Calculated properties

| compound | space group | system | functional | proportion of anti-site defects at 1000 K (MLIP-based CE, DFT-scaled) [%] | ordering energy from an MLIP-based cluster expansion, scaled to DFT [meV atom⁻¹] |
|---|---|---|---|---|---|
| orthorhombic Ti₃O₂F₅ | Immm | pair: F O | PET-OMATPES scaled to r2SCAN, in a cluster expansion on structures that the potential relaxed and DFT didn't | 0.3 | 169 |